{"compound": "AgAl₇", "space_group": "Cmmm", "method": "SG4", "unit cell volume (16 atoms) [Å³]": 260.1}
{"compound": "MgGeAs2", "space_group": "I-42d", "method": "SevenNet-l3i5+D3(BJ) (machine-learned potential)", "unit cell volume [Å³]": 394.6, "number of atoms in the cell": 16}